## δ-tantalum oxide nitride, holes in the valence band
r2SCAN + spin-orbit coupling results
Seebeck coefficient at 300 K (doping 1e+18 per cm³): 498 μV/K
Seebeck coefficient at 300 K (doping 1e+19 per cm³): 302 μV/K
Seebeck coefficient at 300 K (doping 1e+20 per cm³): 127 μV/K
Seebeck coefficient at 300 K (doping 1e+21 per cm³): 41 μV/K

## KC3O4N3 (C2/m, no. 12), holes in the valence band
r2SCAN + spin-orbit coupling results
remark: The undoped crystal's own electrons and holes change the coefficient by 10 μV/K or more up to 10¹⁸ per cm³ at 900 K, and the second set's often at heavier doping and lower temperature too. Those values hang on the gap, and on giving electrons and holes the same relaxation time. r2SCAN usually makes a gap too narrow. HSE06 gives these bands a gap of 1.61 eV
Seebeck coefficient at 300 K (doping 1e+18 per cm³): 525 μV/K
Seebeck coefficient at 300 K (doping 1e+19 per cm³): 329 μV/K
Seebeck coefficient at 300 K (doping 1e+20 per cm³): 149 μV/K
Seebeck coefficient at 300 K (doping 1e+21 per cm³): 41 μV/K